{"formula": "terbium indium zirconium sulfide TbInZrS₅", "sg": "P4/nmm, No. 129", "xc": "r2SCAN+rVV10", "cell volume [Å³]": 445.9, "number of formula units Z": 2, "volume per atom [Å³]": 27.87}
{"formula": "SrPdO3", "sg": "P63/mmc", "xc": "hybrid DFT (HSE06)", "conventional cell volume (10 atoms) [Å³]": 135.4}
{"formula": "PtTe", "sg": "R-3m", "xc": "r2SCAN+rVV10", "conventional cell volume (hexagonal axes, Z = 6) [Å³]": 291.8}
{"formula": "sodium borohydride", "sg": "P4₂/nmc, No. 137", "xc": "DFT (PBE)", "cell volume V [Å³]": 112.0, "number of atoms in the cell": 12}